1. AgZrF$_{5}$ [Immm, orthorhombic]: r²SCAN cell volume (Z = 2) 249.8 Å³, volume per atom 17.84 Å³